Task: estimate the r2SCAN with HSE06 band edges result for a Cl-on-O substitution in orthorhombic lanthanum tantalate (site 4a: 0 0.09 0.58) (remark: further charges may be stable; The perfect crystal gains by a distortion that a defect or a carrier set off in another calculation, so it is probably unstable at 0 K, and these numbers are for the undistorted form).
Answer: zero phonon line (hole capture at charge 0) 4.59 eV, relaxation energy (hole capture at charge 0) 0.76 eV, mean phonon energy (hole capture at charge 0) 75 meV, lower bound on the Huang Rhys factor (hole capture at charge 0) 10.1, classical barrier to nonradiative capture (hole capture at charge 0) 4.81 eV and emission peak if radiative (hole capture at charge 0) 3.83 eV

Q: What does r2SCAN+rVV10 with HSE06 band edges give for a Fe-on-Sm substitution in SmNaSe2 (space group R-3m)?
A: The zero phonon line (hole capture at charge -1) is 1.37 eV, the relaxation energy (hole capture at charge -1) is 0.36 eV, the mean phonon energy (hole capture at charge -1) is 20 meV, the lower bound on the Huang Rhys factor (hole capture at charge -1) is 18.5, the classical barrier to nonradiative capture (hole capture at charge -1) is 0.71 eV and the emission peak if radiative (hole capture at charge -1) is 1.01 eV.

Q: What does r2SCAN with HSE06 band edges give for a Ge-on-Ca antisite in Ca2Ge3O8 (space group C2/m) (remark: further charges may be stable)?
A: The zero phonon line (hole capture at charge 0) is 2.54 eV, the relaxation energy (hole capture at charge 0) is 1.16 eV, the mean phonon energy (hole capture at charge 0) is 61 meV, the lower bound on the Huang Rhys factor (hole capture at charge 0) is 19.2, the classical barrier to nonradiative capture (hole capture at charge 0) is 0.41 eV and the emission peak if radiative (hole capture at charge 0) is 1.38 eV.

Task: estimate the r2SCAN with HSE06 band edges result for a K-on-Ba substitution in barytocalcite Ba0.5Ca0.5CO3 (remark: further charges may be stable).
Answer: zero phonon line (electron capture at charge 0) 5.25 eV, relaxation energy (electron capture at charge 0) 1.20 eV, mean phonon energy (electron capture at charge 0) 84 meV, classical barrier to nonradiative capture (electron capture at charge 0) 3.41 eV, emission peak if radiative (electron capture at charge 0) 4.05 eV and emission width at 300 K (electron capture at charge 0) 0.78 eV